Simulation summary

PdCu3Au in Cm by PET-OMat-S (machine-learned potential) → volume of the conventional unit cell 138.2 Å³, number of atoms in the cell 10
AlInO2Cl2 in Pmm2, No. 25 by r²SCAN+D3(BJ) → volume of the conventional unit cell 102.3 Å³, number of formula units Z 1
LaScO3 in R-3c, No. 167 by PBEsol → conventional cell volume (hexagonal axes) 390.9 Å³, number of atoms in the cell 30
Fe2RhGe in F-43m by PBE → unit cell volume (Z = 4) 205.9 Å³, volume per atom 12.87 Å³
ScPt2Zn3 in P6/mmm, No. 191 by HSE06 → unit cell volume (6 atoms) 98.07 Å³
Pd2BiPo in P-6m2 by r²SCAN+rVV10 → unit cell volume 90.96 Å³, number of formula units Z 1
Ge5Si in Imm2, No. 44 by LDA → cell volume 256.9 Å³, number of atoms in the cell 12, volume per atom 21.41 Å³
Li2Si2O5 in Pbcn, No. 60 by r²SCAN → unit-cell volume 396.7 Å³, number of atoms in the cell 36
IrRh2Fe3Co2 in Fmmm by MACE-MPA-0 (machine-learned potential) → conventional cell volume (32 atoms) 413.0 Å³
HfP2Se6 in R3, No. 146 by r²SCAN+rVV10 → volume of the conventional unit cell (hexagonal axes) 724.7 Å³, number of atoms in the cell 27
Tc4N in P2/m, No. 10 by r²SCAN → unit-cell volume (Z = 1) 62.75 Å³, volume per atom 12.55 Å³
La4AsP2Se in P2/m, No. 10 by PBEsol → unit cell volume (8 atoms) 218.3 Å³
TiFe3Ge8 in C222, No. 21 by SevenNet-0 (machine-learned potential) → cell volume V 372.3 Å³, number of atoms in the cell 24
VW2NbS8 in P3m1, No. 156 by PBE+D3(BJ) → unit cell volume 209.7 Å³, number of atoms in the cell 12, volume per atom 17.47 Å³
MgCdSe2 in P-4m2, No. 115 by vdW-DF-cx → unit cell volume (8 atoms) 219.0 Å³
BiSbTeSe2 in R3m by r²SCAN+D4 → cell volume (hexagonal axes) 453.4 Å³, number of formula units Z 3
NiAuSn in F-43m by AM05 → unit-cell volume (Z = 4) 226.1 Å³, volume per atom 18.84 Å³
B11 TiAu in P4/nmm, No. 129 by PET-OMat-S (machine-learned potential) → unit-cell volume 68.51 Å³, number of formula units Z 2, volume per atom 17.13 Å³
Al2B5 in C2/m, No. 12 by r²SCAN → cell volume (28 atoms) 249.2 Å³
Cd4HgO5 in C2/m, No. 12 by AM05 → cell volume V 265.8 Å³, number of formula units Z 2, volume per atom 13.29 Å³
PtPdAgB in R3m, No. 160 by PET-OMAD-S (machine-learned potential) → volume of the conventional unit cell (hexagonal axes) 165.4 Å³, number of atoms in the cell 12
Mn2Tl5Ge5 in Cmcm, No. 63 by PBE → unit-cell volume (48 atoms) 1185 Å³, volume per atom 24.68 Å³
Ba2AgCuP2 in P-6m2, No. 187 by LDA → volume of the unit cell 139.9 Å³, number of formula units Z 1, volume per atom 23.31 Å³
NaZnSb in P4/nmm, No. 129 by PBE → volume of the conventional unit cell 150.3 Å³, number of atoms in the cell 6
Sn3Pb5Si4 in P3m1 by PBEsol → cell volume 347.8 Å³, number of formula units Z 1
BeFe2Br8 in P1 by r²SCAN+U+rVV10 → cell volume V (11 atoms) 327.7 Å³
Mn5Co in Cmmm by r²SCAN → volume of the unit cell 163.1 Å³, number of atoms in the cell 12
La6O8(O2) in P-1, No. 2 by r²SCAN → unit cell volume 262.2 Å³, number of atoms in the cell 16
K in R-3m, No. 166 by SevenNet-l3i5 (machine-learned potential) → unit cell volume (hexagonal axes) 674.9 Å³, number of atoms in the cell 9
LaPdAsO in P4/nmm by r²SCAN → cell volume V 149.6 Å³, number of atoms in the cell 8
Cu2Hg2Sc2TeS5 in P1, No. 1 by r²SCAN+D3(BJ)+SOC → cell volume 280.2 Å³, number of formula units Z 1, volume per atom 23.35 Å³
NaBiSe2 in R-3m by PBE → unit cell volume (hexagonal axes, Z = 3) 331.0 Å³